Crystal  Symmetry  Functional  Result
InTi  #51  r2SCAN  unit cell volume 77.88 Å³; number of atoms in the cell 4; volume per atom 19.47 Å³
BiAuSe2  #156  PBEsol  unit cell volume 114.7 Å³; number of atoms in the cell 4
Zn2YSi  #38  PET-OMat-S (machine-learned potential)  unit cell volume 289.6 Å³; number of atoms in the cell 16
GaNiIrLi  #44  r2SCAN  unit cell volume (Z = 2) 96.67 Å³
orthorhombic SiS2  -  rev-vdW-DF2  unit cell volume 291.5 Å³; number of formula units Z 4
Hf9Hg5C8  C2/m  r2SCAN  unit cell volume (44 atoms) 697.8 Å³
Y3LaO6  #206  PBEsol  unit cell volume (80 atoms) 1234 Å³
Co2Cs2O5  #36  r2SCAN+U  unit cell volume 695.5 Å³; number of atoms in the cell 36
Ti9Al3CN2  P-3m1  PBEsol  unit cell volume 207.3 Å³; number of formula units Z 1
VNbSrNaO6  #98  r2SCAN  unit cell volume 944.0 Å³; number of formula units Z 8
AlRu3  #194  r2SCAN  unit cell volume (Z = 2) 110.0 Å³
In3Mg  #221  PBEsol  unit cell volume 94.24 Å³; number of formula units Z 1; volume per atom 23.56 Å³